BaLa2O4 [Pnma], (100) surface, ending in half a plane of Ba over O / r2SCAN / empty surface states below conduction bottom 0.81 eV / tensile surface stress averaged over directions 0.1 N/m